First-principles data

Formula; Space group; Functional; Color coordinate L*; a*; Yellowness (b*); Colour coordinate C* (CIELAB)
PrZn5; #191; r²SCAN; 79; 1; -3; 3
Ag5SiS4; #59; r²SCAN; 52; 3; -5; 6
MgNi4Al3; #123; r²SCAN; 70; 4; -8; 9
Y5SiBi4; #87; r2SCAN+rVV10; 65; 2; -3; 4
BaIr2Zn; #166; r²SCAN; 71; 3; 1; 3
Zr2NiAl; P-1; r²SCAN; 78; 2; 4; 4
Th7Os3; P63mc; r²SCAN; 83; 0.00; 4; 4
HfNi4Pd; #216; r²SCAN; 82; 0.00; 7; 7
Mg2Ir2Si; Immm; r²SCAN; 72; 0.00; 4; 4
CrMn2B4; Immm; r²SCAN; 77; 0.00; 4; 4
HfTiIr6; #123; r²SCAN; 80; -4; -6; 7
BaSrGa; #107; r2SCAN+rVV10; 79; -2; 7; 7
Ta3C2; #166; r²SCAN; 78; 1; 3; 4
MgSnBi2; #122; r2SCAN+rVV10; 68; -1; -5; 5
La2Y2Au3; #199; r²SCAN; 85; -2; 10; 10
YbPdIn2; #63; r²SCAN; 78; 0.00; -1; 1
Ni2ZrSn; #225; r²SCAN; 73; -2; -1; 2
CaRhPtGa2; #129; r²SCAN; 84; -1; 6; 7
SrMg2Ag9; #166; r²SCAN; 94; 0.00; 4; 4
MgZr6Zn2; C2/m; r²SCAN; 80; 1; 1; 1
Zr6PTe2; P-62m; r²SCAN; 82; -3; 11; 12
Sr2Pd3P3; Immm; r²SCAN; 66; 4; 0.00; 4